Simulation summary

| Formula | Space group | Case | Theory | Remark | Total energy with respect to the ferromagnetically initialised solution [meV per Fe atom] |
|---|---|---|---|---|---|
| Ta3Nb2Fe | No. 65 | no spin | HISS | doubtful: it includes the strain energy of another functional's geometry | 689.9 |